{"compound": "graphite (C)", "space_group": "P6_3/mmc", "system": "+4.5% shear strain between [1-100] and [11-20]", "experiment": "unstrained C (graphite, P63/mmc): band gap 0.0 eV (0 K)", "method": "hybrid DFT (HSE06)", "theoretical band gap [eV]": 0.00}
{"compound": "Mo2CaAs2", "space_group": "I4/mmm", "method": "vdW-DF", "formation energy [eV per atom]": -0.38}
{"compound": "Rb", "space_group": "Im-3m", "system": "+2.4% biaxial strain in the (111) plane, other dimensions held", "experiment": "unstrained Rb (Im-3m): plasma energy 3.65 eV (from optical plasma edge, core polarisation neglected)", "method": "DFT (PBE)", "density of states within about 0.2 eV of the Fermi level [states/eV per atom]": 0.899, "mean Fermi velocity [10⁵ m/s]": 7.358, "Drude plasma energy (mean over directions) [eV]": 3.739, "Drude plasma energy (in the basal plane) [eV]": 3.739, "Drude plasma energy (along c) [eV]": 3.738, "resistivity times mean free path, ρλ (mean over directions) [10⁻¹⁶ Ω m²]": 25.69}
{"compound": "CeCo2Ni3", "space_group": "Cmmm", "method": "DFT (r2SCAN)", "formation energy [eV per atom]": -0.19}
{"compound": "Pa3Ir3Sb4", "space_group": "I-43d", "method": "r²SCAN+rVV10", "net magnetic moment [μB per atom]": 0.00}
{"compound": "Sn2Ni3P2", "space_group": "R-3m", "method": "PET-MAD-S 1.6 (machine-learned potential)", "shear modulus (Hill average) [GPa]": 35.53, "Young's modulus (Hill average) [GPa]": 95.30, "elastic constant C11 [GPa]": 135.7, "elastic constant C12 [GPa]": 78.02, "elastic constant C13 [GPa]": 75.66, "elastic constant C33 [GPa]": 173.6}
{"compound": "B3 ZnO", "system": "-1.5% uniaxial strain along [111]", "method": "SCAN", "energy relative to the unstrained cell [meV/atom]": 1.461, "uniaxial stress, positive in tension [GPa]": -2.201}
{"compound": "Al3RuPtRh", "space_group": "P4mm", "method": "DFT (PBEsol)", "elastic constant C33 [GPa]": 376.9, "elastic constant C44 [GPa]": 110.2, "Drude plasma energy (mean over directions) [eV]": 4.312, "Drude plasma energy (in the basal plane) [eV]": 4.559, "Drude plasma energy (along c) [eV]": 3.768, "resistivity times mean free path, ρλ (mean over directions) [10⁻¹⁶ Ω m²]": 20.05}
{"compound": "tetragonal LaOCl", "space_group": "P4/nmm", "experiment": "density 5.41 g/cm³ (PbFCl type, X-ray density from lattice constants, X-ray diffraction)", "method": "DFT (r2SCAN)", "density [g/cm³]": 5.36, "energy above competing phases [meV/atom]": -206, "cohesive energy [eV/atom]": 6.20}
{"compound": "BaNd2PtO5", "space_group": "P4/mbm", "method": "hybrid DFT (HSE06)", "density [g/cm³]": 8.58, "energy above competing phases [meV/atom]": -31}
{"compound": "Co5O8", "space_group": "F-43m", "method": "DFT (PBEsol)", "net magnetic moment [μB per atom]": 0.38}
{"compound": "Bi2MgO5", "space_group": "Cmcm", "method": "DFT (PBEsol)", "longest distance from O to its first shell of neighbours [Å]": 2.465}
{"compound": "hexagonal Laves phase Al2Hf", "system": "neutral hafnium antisite on the aluminum site (Hf_{Al}) (site 1 of 2), 36-atom cell, Al-rich", "method": "AM05", "remark": "doubtful: it includes the strain energy of another functional's geometry", "formation energy [eV]": 3.07}
{"compound": "Al2Ba2GeSi", "space_group": "P-6m2", "method": "r²SCAN+rVV10", "formation energy [eV per atom]": -0.53}
{"compound": "BeBF5", "space_group": "P-62c", "method": "DFT (r2SCAN)", "density [g/cm³]": 1.52, "cohesive energy [eV/atom]": 5.24}
{"compound": "MgTlLiTe2", "space_group": "I-4m2", "method": "hybrid DFT (HSE06)", "theoretical least direct gap [eV]": 2.65}
{"compound": "Gd4KO2N3", "space_group": "R-3m", "method": "hybrid DFT (HSE06)", "theoretical band gap [eV]": 1.14}
{"compound": "CaNi3ZnGe", "space_group": "P-62m", "method": "DFT (r2SCAN)", "density [g/cm³]": 6.67, "cohesive energy [eV/atom]": 3.93, "states at Fermi level [per eV per atom]": 0.372}
{"compound": "L11 CuNi", "method": "MACE-MPA-0 (machine-learned potential)", "volume [Å³ per atom]": 11.4}
{"compound": "IrLiS2", "space_group": "Fd-3m", "method": "DFT (r2SCAN)", "density [g/cm³]": 6.73, "energy above competing phases [meV/atom]": 64, "cohesive energy [eV/atom]": 4.48}
{"compound": "AlGaCu", "space_group": "F-43m", "method": "DFT (PBEsol)", "density of states within about 0.2 eV of the Fermi level [states/eV per atom]": 0.279, "mean Fermi velocity [10⁵ m/s]": 11.78, "shear modulus (Hill average) [GPa]": 47.37, "Young's modulus (Hill average) [GPa]": 122.9, "elastic constant C11 [GPa]": 148.1, "elastic constant C12 [GPa]": 77.43}
{"compound": "Al3AgCo", "space_group": "P3m1", "method": "DFT (r2SCAN)", "volume [Å³ per atom]": 15.2}
{"compound": "Li2SbAs", "space_group": "P21/c", "method": "DFT (r2SCAN)", "electronic permittivity": 14.28, "lowest optical vibration at Γ [cm⁻¹]": 41, "highest vibration at Γ, with the longitudinal shift [cm⁻¹]": 361}
{"compound": "Lu5Re2C7", "space_group": "Cmmm", "method": "DFT (r2SCAN)", "formation energy [eV per atom]": -0.55}
{"compound": "RuSe2", "space_group": "Pnnm", "method": "DFT (PBEsol)", "elastic Debye temperature [K]": 420.0}
{"compound": "Sc3SbO6", "space_group": "P-3", "method": "r²SCAN, of the electrons alone, at long wavelengths", "birefringence": 0.118, "refractive index": 2.039}
{"compound": "WC-type ZrTe", "system": "-2.4% uniaxial strain along [0001]", "method": "PET-OMAD-S (machine-learned potential)", "energy relative to the unstrained cell [meV/atom]": 6.062, "uniaxial stress, positive in tension [GPa]": -3.438}
{"compound": "VBaLiS4", "space_group": "I-4", "method": "DFT (PBE)", "net magnetic moment [μB per atom]": 0.00}
{"compound": "PtNa2As2", "space_group": "P2_1/c", "method": "DFT (r2SCAN)", "volume [Å³ per atom]": 20.0}
{"compound": "β-Sn", "space_group": "I4_1/amd", "system": "+0.8% biaxial strain in the (001) plane", "method": "DFT (r2SCAN)", "lowest optical phonon at the zone centre (negative if imaginary) [cm⁻¹]": 47.07}
{"compound": "Ga3In3S2Se4", "space_group": "Cm", "system": "2D form, 1 layer", "method": "SevenNet-l3i5+D3(BJ) (machine-learned potential)", "formation energy [eV per atom]": -0.49}
{"compound": "RhH", "space_group": "Fm-3m", "method": "DFT (r2SCAN)", "largest atomic moment [μB]": 0.69, "magnetisation [T]": 0.57, "size of the spin polarisation at Fermi level [%]": 50, "lead of parallel spins over the best other order [meV per magnetic atom]": 34}